r2SCAN predicts that cubic perovskite CsCaF3 (Pm-3m) has a volume of the unit cell (Z = 1) of 92.10 Å³.
r2SCAN predicts that Sc4NiAl (F-43m, No. 216) has a unit cell volume (96 atoms) of 1941 Å³.
PBE gives CsKRuF6 (F-43m, No. 216) a unit cell volume (Z = 4) of 736.9 Å³ and a volume per atom of 20.47 Å³.
PBEsol predicts that Sc6IrRh3Sn2 (I4mm) has a unit cell volume of 436.3 Å³, a number of atoms in the cell of 24 and a volume per atom of 18.18 Å³.
PBEsol gives Na2SnGeI6 (R3, No. 146) a unit-cell volume (hexagonal axes) of 1115 Å³ and a number of atoms in the cell of 30.
r2SCAN predicts that Ti2Mo3N6 (P63/mcm, No. 193) has a unit cell volume (22 atoms) of 223.5 Å³ and a volume per atom of 10.16 Å³.
r2SCAN predicts that V4HfCN4 (R3m) has a conventional cell volume (hexagonal axes, Z = 3) of 280.4 Å³ and a volume per atom of 9.346 Å³.
MS-PBEl predicts that Y4Pt4Ga (C2/m, No. 12) has a unit cell volume of 389.0 Å³ and a number of formula units Z of 2.
r2SCAN gives beta-MoB (Cmcm, No. 63) a conventional cell volume (Z = 4) of 82.40 Å³.
PET-MAD-S 1.6 (machine-learned potential) gives Na4CdAs2 (R-3m, No. 166) a volume of the conventional unit cell (hexagonal axes) of 589.9 Å³ and a number of atoms in the cell of 21.
r2SCAN+rVV10 predicts that KAu3S2 (R-3m, No. 166) has a unit-cell volume (hexagonal axes) of 531.4 Å³ and a number of atoms in the cell of 18.
r2SCAN gives Cu2GeSn3O6 (Cm, No. 8) a unit cell volume (24 atoms) of 380.5 Å³.